According to r²SCAN+U, CaCoNpO6 (P-31c, No. 163) has a theoretical min. direct gap of 1.12 eV, a theoretical band gap in the presence of spin-orbit coupling of 0.82 eV and a theoretical direct band gap with SOC of 0.82 eV. At the r2SCAN meta-GGA level, Ni5B2P (I4/mcm, No. 140) shows a formation energy from the elements of -0.36 eV per atom. At the HSE06 hybrid DFT level, Sm(OH)2Br (P2_1/m, No. 11) (remark: 4f levels left out) shows a theoretical min. direct gap of 5.39 eV. At the r²SCAN+rVV10 level, LaInSb (P4/nmm) shows a shear modulus of 22 GPa and an elastic modulus (E) of 58 GPa. At the r²SCAN+U+rVV10 level, CsScVI6 (P312, No. 149) shows an absolute difference between majority- and minority-spin VBM energies of 0.69 eV and an energy separation between the spin-up and spin-down conduction band minima of 0.05 eV. At the r²SCAN+SOC level, CaTaO2N (I4/mcm, No. 140) shows a valence-band spin splitting of 0.00 meV, a spin-splitting parameter α of the valence band of 0.00 eV Å, a conduction band spin-splitting energy of 0.00 meV and a CB spin-splitting coefficient α of 0.00 eV Å. At the r²SCAN+D4 level, C15 ZrZn2 shows a magnetic moment per atom of 0.37 μB per atom. Experiment gives it a saturation moment per atom of 0.04 μB (0 K, sample A). According to r²SCAN+rVV10 with HSE06 band edges, a substitutional La impurity at the Hg site (La_{Hg}) in ordered Hg0.25Cd0.75Te (P-43m, No. 215) (remark: further charges may be stable) has a (0/+1) level's depth below the conduction band minimum of 0.01 eV. According to r2SCAN meta-GGA, Sc2MnPdC (P4/mmm, No. 123) has a free-carrier plasma frequency of 3.65 eV, a r.m.s. Fermi speed of 4.33 ×10⁵ m/s, a λ × ρ_0 of 17.3 ×10⁻¹⁶ Ω m², a smallest principal plasma frequency of 3.23 eV, a largest principal plasma frequency of 4.37 eV and a resistivity × MFP along the best axis of 13.4 ×10⁻¹⁶ Ω m². According to r2SCAN meta-GGA, BaSrZn2O2Se2(11-20) surface (P3m1, No. 156) (outermost layer BaSrZn2O2Se2, subsurface BaSrZn2O2Se2) has a mean in-plane tensile surface stress of -0.1 N/m. At the r2SCAN meta-GGA level, YMgSe2 (R3m, No. 160) shows a reflectance at 450 nm of 20 %, a reflectance at 550 nm of 30 %, a reflectance at 633 nm of 29 % and a reflectance at 650 nm of 29 %. According to r²SCAN+U, PtVO4 (I4_1md, No. 109) has a K_0 of 262 GPa.